Computed values

formula	space group	method	hyperbolic bandwidth [eV]	average interband dielectric loss factor ε″ over the 800–2500 nm band
CaBe2Ge2-type Pd₂SrSb₂	-	r²SCAN	0.00	35
MgZr₄C₂Bi	P6̄m2	r²SCAN	0.00	31
AuMo₄Ta₅	P4/mmm	r²SCAN	0.00	51
Nb2Cu3Zn	P63/mmc	r²SCAN	0.00	46
Al₃Pt₂Ru	P4/mmm	r²SCAN	0.00	23
In₄Rh₂SrBa	Amm2	r²SCAN	0.00	30
Pt₃RuY₄	P4/mmm	r²SCAN	0.00	30
Ga₂Ni₄LaCa₂	C2/m	r²SCAN	0.00	32